DFT results

Q: What does PET-OMat-S (machine-learned potential) give for AlB2-type B₂Mg (-2.4% biaxial strain in the (11-20) plane, other dimensions held)?
A: The lowest zone-centre optic mode frequency (negative when imaginary) is 344.3 cm-1.

Task: estimate the SevenNet-0 (machine-learned potential) result for C₂HfTa in No. 164.
Answer: lowest zone-centre optic mode frequency (negative when imaginary) 57.50 cm-1

Task: estimate the PBEsol result for KLi₂Sb in No. 225.
Answer: lowest zone-centre optic mode frequency (negative when imaginary) 123.3 cm-1, average ε∞ 8.286, n∞ (orientational average) 2.879 and signed birefringence (nε − nω) 0.000

Q: What does GFN1-xTB (tight binding) give for 2H-Ag (+1% biaxial strain in the (0001) plane, other dimensions held)?
A: The lowest zone-centre optic mode frequency (negative when imaginary) is 65.11 cm-1.

Task: estimate the PBEsol result for L12 Ni3Ge in Pm-3m.
Answer: lowest zone-centre optic mode frequency (negative when imaginary) 171.5 cm-1

Task: estimate the PET-OMat-S (machine-learned potential) result for LaMo2B2 in I4/mmm.
Answer: lowest zone-centre optic mode frequency (negative when imaginary) 109.1 cm-1

Q: What does EAM (force field) give for B2 AlCo in No. 221 (+0.75% uniaxial strain along [110])?
A: The lowest zone-centre optic mode frequency (negative when imaginary) is 362.5 cm-1.

Task: estimate the PET-OMat-S (machine-learned potential) result for Hf2ZrCN2 in P3m1.
Answer: lowest zone-centre optic mode frequency (negative when imaginary) 93.09 cm-1

Task: estimate the PET-OMat-S (machine-learned potential) result for ZnPt in P-6m2.
Answer: lowest zone-centre optic mode frequency (negative when imaginary) 108.6 cm-1

Task: estimate the EAM (force field) result for Mo₂W in No. 139.
Answer: lowest zone-centre optic mode frequency (negative when imaginary) 163.0 cm-1

Q: What does optB88-vdW give for rock-salt ClNa (-1.5% biaxial strain in the (001) plane)?
A: The lowest zone-centre optic mode frequency (negative when imaginary) is 165.6 cm-1.

Task: estimate the PET-MAD-S 1.6 (machine-learned potential) result for GeMoSi₃W in No. 38.
Answer: lowest zone-centre optic mode frequency (negative when imaginary) 164.9 cm-1

Task: estimate the PBEsol result for ScInN2 in P4/mmm (-3% biaxial strain in the (001) plane).
Answer: lowest zone-centre optic mode frequency (negative when imaginary) 120.0 cm-1

Task: estimate the r2SCAN+rVV10 result for zinc-blende GaN in F-43m (+2.4% uniaxial strain along [001]).
Answer: lowest zone-centre optic mode frequency (negative when imaginary) 538.7 cm-1

Q: What does PBE give for In5P3As2 in I-4m2?
A: The lowest zone-centre optic mode frequency (negative when imaginary) is 43.32 cm-1.

Q: What does PBEsol give for Ba₂ClCuO₂ in No. 166?
A: The lowest zone-centre optic mode frequency (negative when imaginary) is 45.63 cm-1, the average κL at 300 K is 3.197 W/(m K), the in-plane (⊥ c) lattice thermal conductivity at 300 K is 3.491 W/(m K), the κph ∥ c at 300 K is 2.610 W/(m K) and the average lattice thermal conductivity of the isotopically pure crystal at 300 K is 3.216 W/(m K).